First-principles data

compound, symmetry, theory, reflectivity difference ΔR between polarisations at λ = 633 nm [points]
trigonal Na₂LuS₂, "P3̄m1, trigonal", r2SCAN, 16